Computed values

Formula & Space group & Functional & Remark & Result & measured \\
\hline
Rb2U3TaO12 & C2/m & r2SCAN+U & - & E$_{hull}$ 44 meV per atom; volumetric mass density 6.29 g/cm³ & - \\
Ag$_{2}$ICl & I-42d & r2SCAN+rVV10 & - & E$_{hull}$ 58 meV per atom; cohesive energy E$_{c}$ 2.69 eV per atom; volumetric mass density 5.24 g/cm³; heat of formation with spin-orbit effects included -0.403 eV per atom & - \\
Na$_{2}$Cu$_{2}$TeO$_{6}$ & C2/m & r2SCAN & - & E$_{hull}$ 0.0 meV per atom; cohesive energy E$_{c}$ 3.94 eV per atom; volumetric mass density 4.88 g/cm³; heat of formation with spin-orbit effects included -1.274 eV per atom & - \\
K$_{2}$TmSbTe$_{4}$ & P2/m & r2SCAN+rVV10 & 4f levels left out & E$_{hull}$ 1 meV per atom; volumetric mass density 5.27 g/cm³; heat of formation with spin-orbit effects included -1.105 eV per atom & - \\
Y$_{3}$Ag$_{3}$HfTe$_{8}$ & R-3m & r2SCAN+rVV10 & - & E$_{hull}$ 71 meV per atom; cohesive energy E$_{c}$ 4.28 eV per atom; volumetric mass density 6.58 g/cm³; heat of formation with spin-orbit effects included -0.983 eV per atom & - \\
anti-Ruddlesden–Popper Ca4As2O & I4/mmm & r2SCAN & - & E$_{hull}$ 0.0 meV per atom; cohesive energy E$_{c}$ 4.37 eV per atom; volumetric mass density 3.42 g/cm³ & - \\
manganostibite (Mn$_{7}$SbO$_{8}$(AsO$_{4}$)) & - & r2SCAN+U & - & E$_{hull}$ 0.0 meV per atom; volumetric mass density 5.01 g/cm³; heat of formation with spin-orbit effects included -1.928 eV per atom & density = 4.949 g/cm³ (manganostibite) \\
Ba2Te3O10 & C2/m & r2SCAN & - & E$_{hull}$ 102 meV per atom; cohesive energy E$_{c}$ 4.30 eV per atom; volumetric mass density 6.05 g/cm³; heat of formation with spin-orbit effects included -1.672 eV per atom & - \\
Li4AlAsO6 & C2 & r2SCAN & - & E$_{hull}$ 60 meV per atom; cohesive energy E$_{c}$ 4.80 eV per atom; volumetric mass density 3.84 g/cm³ & - \\
KMg(NH)(NH$_{2}$) & Pnma & r2SCAN & - & E$_{hull}$ 0.0 meV per atom; cohesive energy E$_{c}$ 3.32 eV per atom; volumetric mass density 1.86 g/cm³ & - \\
KFePuSe$_{3}$ & P2$_{1}$/m & r2SCAN+rVV10 & - & E$_{hull}$ 42 meV per atom; cohesive energy E$_{c}$ 4.26 eV per atom; volumetric mass density 5.61 g/cm³; heat of formation with spin-orbit effects included -1.308 eV per atom & - \\
RbNaTcBr$_{6}$ & P-31c & r2SCAN+rVV10 & - & E$_{hull}$ 64 meV per atom; cohesive energy E$_{c}$ 3.10 eV per atom; volumetric mass density 3.65 g/cm³ & - \\